LiKCs2Se2 (space group Ibam) by r²SCAN+rVV10 shifted to the HSE06 gap => refractive index at long wavelengths 1.98, electronic permittivity 3.94, refractive index at 589 nm 2.08, birefringence at long wavelengths 0.016, birefringence at 589 nm 0.024, Abbe number 13
SrCu2SiSe4 (space group I222) by r²SCAN shifted to the HSE06 gap => refractive index at long wavelengths 2.57, electronic permittivity 6.60, refractive index at 589 nm 2.79, birefringence at long wavelengths 0.128, birefringence at 589 nm 0.195, onset of direct absorption at 1 per μm 2.32 eV